- BaHf₂Se₄ in No. 10: r²SCAN+rVV10, from the optical spectrum plasma energy of the free electrons 3.71 eV